Calculated properties

At the SevenNet-l3i5+D3(BJ) (machine-learned potential) level, Cd$_7$HgO$_8$ [Cmmm] shows a conventional cell volume (32 atoms) of 433.0 Å³. At the r²SCAN+rVV10 level, LaBiSbI3 [P3] shows a conventional cell volume of 1129 Å³ and a number of formula units Z of 4. At the PET-OMAD-S (machine-learned potential) level, BiPO4 [Cmmm] shows a conventional cell volume of 139.1 Å³ and a number of formula units Z of 2. At the DFT (r2SCAN) level, GaRh$_2$Ta [I4/mmm] shows a conventional cell volume of 117.3 Å³, a number of atoms in the cell of 8 and a volume per atom of 14.66 Å³. At the DFT (PBEsol) level, Al$_3$Ir$_6$Rh$_6$Ti [Fmm2] shows a conventional cell volume of 880.9 Å³, a number of formula units Z of 4 and a volume per atom of 13.76 Å³. According to DFT (r2SCAN), NTa$_2$Zn$_4$ [P$\bar{6}$] has a conventional cell volume (Z = 9) of 866.2 Å³. According to SevenNet-l3i5 (machine-learned potential), CdO$_8$S$_2$Zn [Amm2] has a conventional cell volume of 311.4 Å³, a number of formula units Z of 2 and a volume per atom of 12.98 Å³. At the DFT (r2SCAN) level, Hf$_5$N$_8$Sc$_3$ [R$\bar{3}$m] shows a conventional cell volume (hexagonal axes, 48 atoms) of 550.6 Å³ and a volume per atom of 11.47 Å³. According to r²SCAN+rVV10, PbSe$_3$ [P2$_1$/m] has a conventional cell volume of 236.2 Å³ and a number of atoms in the cell of 8. At the PET-OMat-S (machine-learned potential) level, S$_4$V$_5$ [I4/m] shows a conventional cell volume of 254.9 Å³ and a number of atoms in the cell of 18. At the DFT (r2SCAN) level, Al$_5$Co$_{10}$Ga$_4$Mn [I4/m] shows a conventional cell volume of 460.0 Å³ and a number of atoms in the cell of 40. According to DFT (r2SCAN), BInS$_3$ [P$\bar{1}$] has a conventional cell volume of 200.0 Å³, a number of formula units Z of 2 and a volume per atom of 20.00 Å³. According to MACE-MPA-0 (machine-learned potential), Hf4BiAsP2 [P-6m2] has a conventional cell volume (8 atoms) of 160.7 Å³. According to PET-OMat-S (machine-learned potential), Al$_2$In$_5$Sb$_7$ [I$\bar{4}$m2] has a conventional cell volume (Z = 2) of 968.9 Å³. At the MACE-MPA-0+D3(BJ) (machine-learned potential) level, AlMg$_2$NaSe$_4$ [I$\bar{4}$2m] (remark: doubtful: it relaxed to a cell whose proportions differ from the given one's by over 8%) shows a conventional cell volume of 399.2 Å³ and a number of formula units Z of 2. According to PET-MAD-S 1.6+D3(BJ) (machine-learned potential), S$_4$Se$_2$SnW$_2$ [Cm] has a conventional cell volume (Z = 2) of 371.4 Å³. At the DFT (r2SCAN) level, FeB-type titanium monosilicide [Pnma] shows a conventional cell volume of 118.1 Å³ and a number of formula units Z of 4. At the SevenNet-l3i5 (machine-learned potential) level, CdLi$_2$SSe$_2$SiTe [Cm] shows a conventional cell volume of 403.2 Å³, a number of atoms in the cell of 16 and a volume per atom of 25.20 Å³. According to SevenNet-0 (machine-learned potential), Al$_2$Fe$_3$Ge [P6$_3$/mmc] has a conventional cell volume (12 atoms) of 155.6 Å³. At the SevenNet-l3i5 (machine-learned potential) level, Nb2NiAl3 [P63/mmc] shows a conventional cell volume of 179.1 Å³ and a number of atoms in the cell of 12. According to vdW-DF, cubic strontium difluoride has a conventional cell volume of 210.7 Å³, a number of atoms in the cell of 12 and a volume per atom of 17.56 Å³. According to SevenNet-0 (machine-learned potential), KSn$_2$ [Fd$\bar{3}$m] has a conventional cell volume of 783.8 Å³ and a number of atoms in the cell of 24. At the MACE-MPA-0 (machine-learned potential) level, Co$_5$MnP [P4/mmm] shows a conventional cell volume (Z = 1) of 78.11 Å³ and a volume per atom of 11.16 Å³. At the r²SCAN+D4 level, Rb [I41/amd] shows a conventional cell volume (4 atoms) of 384.7 Å³. According to DFT (r2SCAN), Be$_{11}$Cu$_2$Mn$_3$ [Pm$\bar{3}$m] has a conventional cell volume of 149.8 Å³ and a number of formula units Z of 1. At the DFT (r2SCAN) level, AgCa$_2$Ge$_3$Zn$_4$ [P$\bar{4}$m2] shows a conventional cell volume of 190.1 Å³ and a number of formula units Z of 1. At the DFT (r2SCAN) level, B$_6$Hf$_2$Lu [R$\bar{3}$m] shows a conventional cell volume (hexagonal axes, Z = 3) of 276.2 Å³ and a volume per atom of 10.23 Å³. At the DFT (r2SCAN) level, Co3FeN4 [P-43m] shows a conventional cell volume of 75.84 Å³ and a number of formula units Z of 1. According to MACE-MPA-0 (machine-learned potential), bcc elemental iron has a conventional cell volume (2 atoms) of 23.80 Å³. According to SevenNet-0 (machine-learned potential), Pt2Zn2Sn [P-3m1] has a conventional cell volume (Z = 1) of 91.90 Å³. According to PBE+D3(BJ), Br$_2$LuO$_2$Sc [P4mm] has a conventional cell volume of 111.3 Å³ and a number of formula units Z of 1. At the r²SCAN+rVV10 level, LiAl6Si [R-3m] shows a conventional cell volume (hexagonal axes, Z = 6) of 1038 Å³.